Calculated properties

crystal & symmetry & theory & remark & result \\
\hline
CeRhZn2In3 & P-4m2 & PBEsol & - & volume of the conventional unit cell (7 atoms) 146.3 Å³; volume per atom 20.90 Å³ \\
Zr2Ti3Ge4 & P2_1/c & r2SCAN & - & volume of the conventional unit cell 307.1 Å³; number of formula units Z 2 \\
BiCuO4 & Cmmm & PET-OMat-S (machine-learned potential) & - & volume of the conventional unit cell (12 atoms) 147.7 Å³ \\
ZrNi2 & Fd-3m & mBEEF & - & volume of the conventional unit cell 326.4 Å³; number of formula units Z 8 \\
Pd6Sn2Ge & P-62m & r2SCAN & - & volume of the conventional unit cell 147.7 Å³; number of formula units Z 1; volume per atom 16.41 Å³ \\
BeGePAs & I212121 & LDA & - & volume of the conventional unit cell (Z = 4) 288.4 Å³ \\
MgCd3SnSiO8 & R3m & PBEsol & - & volume of the conventional unit cell (hexagonal axes, 42 atoms) 512.7 Å³ \\
SrCu3O4 & P4/mmm & SevenNet-l3i5 (machine-learned potential) & - & volume of the conventional unit cell (Z = 1) 110.3 Å³; volume per atom 13.78 Å³ \\
PdMg2Zn & P4/mmm & MACE-MPA-0 (machine-learned potential) & - & volume of the conventional unit cell 66.97 Å³; number of formula units Z 1 \\
NaAcSbH & P-6m2 & r2SCAN & - & volume of the conventional unit cell 94.97 Å³; number of formula units Z 1 \\
Zr4Ta4AgAu3 & I4mm & r2SCAN & - & volume of the conventional unit cell (24 atoms) 460.3 Å³ \\
Al2SnI6 & R3 & rev-vdW-DF2 & - & volume of the conventional unit cell (hexagonal axes) 1091 Å³; number of formula units Z 3; volume per atom 40.40 Å³ \\
Pt3Ag5 & Cmmm & HSE06 & - & volume of the conventional unit cell (16 atoms) 264.5 Å³ \\
SmYS2 & R-3m & r2SCAN & - & volume of the conventional unit cell (hexagonal axes) 262.2 Å³; number of formula units Z 3; volume per atom 21.85 Å³ \\
Hf2FeCo3 & P63/mmc & PBEsol & - & volume of the conventional unit cell (Z = 2) 156.1 Å³ \\
PbHg3Te4 & Cm & PBEsol & - & volume of the conventional unit cell (Z = 2) 598.8 Å³ \\
Mo2CrMn5B2 & P4/mbm & r2SCAN & - & volume of the conventional unit cell (Z = 2) 228.4 Å³ \\
Ni8MnO9 & P-31m & r2SCAN+U & - & volume of the conventional unit cell 167.9 Å³; number of atoms in the cell 18 \\
Li4RuTcO6 & C2 & r2SCAN & - & volume of the conventional unit cell 211.9 Å³; number of formula units Z 2 \\
L10 iron palladium & - & r2SCAN & - & volume of the conventional unit cell (2 atoms) 27.38 Å³ \\
SrMg2As2 & I4/mmm & PBE & - & volume of the conventional unit cell 247.2 Å³; number of formula units Z 2 \\
Zn3P2 (zinc phosphide) & Ia-3 & PET-OMat-S (machine-learned potential) & - & volume of the conventional unit cell (Z = 16) 1506 Å³ \\
CaRhAu & Imma & r2SCAN & - & volume of the conventional unit cell 230.3 Å³; number of formula units Z 4 \\
W6CoPt & P4/mmm & MACE-MPA-0 (machine-learned potential) & - & volume of the conventional unit cell (8 atoms) 121.1 Å³; volume per atom 15.14 Å³ \\
La6Mg23Sb & Fm-3m & r2SCAN & - & volume of the conventional unit cell (120 atoms) 3185 Å³ \\
TaSiC2 & R3m & rev-vdW-DF2 & - & volume of the conventional unit cell (hexagonal axes) 152.8 Å³; number of formula units Z 3 \\
TiSn3C4 & R3m & SCAN+rVV10 & - & volume of the conventional unit cell (hexagonal axes) 366.7 Å³; number of atoms in the cell 24; volume per atom 15.28 Å³ \\
In3NAs2 & Imm2 & PBEsol & - & volume of the conventional unit cell 278.5 Å³; number of atoms in the cell 12; volume per atom 23.21 Å³ \\
CoCrSb & Pnma & HSE06 & doubtful: it relaxed to a cell whose proportions differ from the given one's by over 8% & volume of the conventional unit cell 213.7 Å³; number of formula units Z 4 \\
VPtSe2Te2 & P-6m2 & rev-vdW-DF2 & - & volume of the conventional unit cell 138.2 Å³; number of formula units Z 1 \\
1T-rhodium ditelluride & P-3m1 & r2SCAN & - & volume of the conventional unit cell 74.16 Å³; number of formula units Z 1 \\
KLiZnTe2 & I-4m2 & PBEsol+D3 & - & volume of the conventional unit cell (Z = 2) 267.7 Å³ \\